First-principles data

[HSE06] Bi3AsS6(10-1) in P21/m, outermost layer S, subsurface Bi, from the bulk band edges: VBM depth below vacuum = 5.9 eV
[r2SCAN] BaPd2S4 in P21/m, (201) surface, ending in S (out of 3 S) over S, 2 S (out of 3 S) and BaPd, from the bulk band edges: VBM depth below vacuum = 5.2 eV
[PBEsol] SnPbSe2, sheet, on the lattice of SnHgSe2 (remark: doubtful): VBM depth below vacuum = 5.4 eV
[HSE06] yttrium silver telluride YAgTe2 in P-421m, (101) face, outermost layer Te, subsurface AgTe, from the bulk band edges: VBM depth below vacuum = 5.4 eV
[r²SCAN+rVV10] C10H8N6Se2Zn(130) in Cmce, outermost layer H, subsurface HSe, C2H (out of C4H2N), N, C, C2HN (out of C4H2N), H, N, Zn, N and HSe, from the bulk band edges: VBM depth below vacuum = 6.1 eV
[r²SCAN+rVV10] magnesium indium tin arsenide MgIn2SnAs4 in I-42m, (101) face, outermost layer half a plane of Mg, subsurface As, from the bulk band edges: VBM depth below vacuum = 5.0 eV
[r²SCAN+U] Co2(TeO3)F2(001) in Pnma, outermost layer Te, subsurface 2 O (out of O2F2), 2 F (out of O2F2), O and 2 Co, from the bulk band edges: VBM depth below vacuum = 6.1 eV
[HSE06] sodium titanium chloride Na2TiCl4 in Pbam, (010) face, outermost layer Na, subsurface Cl, from the bulk band edges: VBM depth below vacuum = 4.9 eV